* Hg2Zn2O2(SO4)2·H2O (space group Pbcm, no. 57): r2SCAN nearest neighbours (H–O) 0.99 Å, nearest neighbours (S–O) 1.47 Å, nearest neighbours (Hg–O) 2.03 Å, nearest neighbours (Zn–O) 2.04 Å
* Hf5Ru4Au (space group P4/mmm, no. 123): r2SCAN unscreened plasma energy of free electrons 3.89 eV, least unscreened plasma energy over polarisations 2.96 eV, lowest plasmon 12.66 eV, sunlight absorbed by an opaque piece 46 %, daylight through a 10 nm film 26 %, width of hyperbolic range 0.00 eV
* SrPdSn (space group Pnma, no. 62): r2SCAN shear modulus 24.2 GPa, Young's modulus 64.4 GPa, Poisson ratio 0.33, density 6.98 g/cm³, hydrostatic bulk modulus 62.9 GPa, universal anisotropy index 0.80
* CH10AlFN2O6P2 (space group Cmcm, no. 63), vacant F site, chemical potential limit: equilibrium with host decomposition phases: r²SCAN+rVV10 with HSE06 band edges (remark: further charges may be stable) formation energy with Fermi level at valence band top (charge +1) -1.79 eV, formation energy with Fermi level at valence band top (charge 0) 3.53 eV, formation energy with Fermi level at valence band top (charge -1) 9.49 eV